DFT results

## Ta6Ni7 [R-3m]
r2SCAN results
unit cell volume (hexagonal axes, Z = 3): 530.5 Å³

## cubic K₂LiScCl₆ [No. 225]
PET-OMat-S (machine-learned potential) results
unit cell volume (40 atoms): 1036 Å³

## monoclinic uranyl pyrovanadate [No. 14]
r2SCAN results
unit cell volume (30 atoms): 483.3 Å³

## Ga4B3N6Sb [R3m]
r2SCAN results
unit cell volume (hexagonal axes, 42 atoms): 451.2 Å³

## hexagonal FrTh₂As₃ [No. 194]
r2SCAN+rVV10 results
unit cell volume: 397.2 Å³
number of atoms in the cell: 12

## BaPbHf2Ge3O12 [P212121]
r2SCAN results
unit cell volume: 1142 Å³
number of formula units Z: 4

## hexagonal Ca₅Mg [No. 187]
PET-OMAD-S (machine-learned potential) results
unit cell volume: 226.1 Å³
number of formula units Z: 1

## Hf2AsO2Cl [P21]
MACE-MPA-0+D3(BJ) (machine-learned potential) results
unit cell volume (Z = 2): 188.0 Å³
volume per atom: 15.66 Å³

## tetragonal HoCo₂Ge₂ [No. 139]
r2SCAN results
unit cell volume: 156.2 Å³
number of atoms in the cell: 10

## tetragonal manganese aluminum [No. 123]
HISS results
remark: doubtful
unit cell volume: 30.33 Å³
number of atoms in the cell: 2

## tetragonal In₂STe₂ [No. 109]
PBEsol results
unit cell volume: 798.9 Å³
number of formula units Z: 4

## orthorhombic Al₇CrTa₁₆O₄₈ [No. 69]
r2SCAN results
unit cell volume: 3096 Å³
number of atoms in the cell: 288

## orthorhombic TiPtSi [No. 62]
r2SCAN results
unit cell volume (12 atoms): 177.0 Å³
volume per atom: 14.75 Å³

## tetragonal BaPbSe₂ [No. 123]
WC results
unit cell volume (4 atoms): 128.8 Å³

## monoclinic Li₂ZnSnSe₂Te₂ [No. 5]
B3PW91 results
unit cell volume (Z = 2): 447.9 Å³
volume per atom: 27.99 Å³

## monoclinic ZrSiSe₄ [No. 14]
r2SCAN+rVV10 results
unit cell volume (24 atoms): 626.4 Å³

## tetragonal ZrScTi₂Ni₈Ga₄ [No. 139]
PET-OMat-S (machine-learned potential) results
unit cell volume: 428.1 Å³
number of formula units Z: 2
volume per atom: 13.38 Å³

## tetragonal ordered HgS₀.₂₅Se₀.₅Te₀.₂₅ [No. 99]
r2SCAN results
unit cell volume: 196.3 Å³
number of atoms in the cell: 8

## SrMg9Pt2 [I41/amd]
PBEsol results
unit cell volume (Z = 4): 1035 Å³

## hexagonal CaMgRh₂O₅ [No. 194]
r2SCAN results
unit cell volume (Z = 2): 200.9 Å³
volume per atom: 11.16 Å³

## cubic InAu [No. 221]
PET-OMAD-S (machine-learned potential) results
unit cell volume (2 atoms): 40.13 Å³

## 1T-titanium(IV) telluride [No. 164]
r2SCAN results
unit cell volume (Z = 1): 86.49 Å³
volume per atom: 28.83 Å³

## monoclinic Al₂Si₂S₅O [No. 8]
LDA results
unit cell volume: 340.2 Å³
number of formula units Z: 2
volume per atom: 17.01 Å³

## orthorhombic BaLaSiO₃N [No. 19]
r2SCAN results
unit cell volume: 415.0 Å³
number of formula units Z: 4
volume per atom: 14.82 Å³